{"formula": "MoWFe8", "sg": "Cmmm, #65", "xc": "r2SCAN", "W–neighbour distance averaged over the 14 closest atoms [Å]": 2.726}